DFT (PBE) gives Mn7FeNi8 (Fmmm, no. 69) a unit cell volume of 789.6 Å³, a number of formula units Z of 4 and a volume per atom of 12.34 Å³.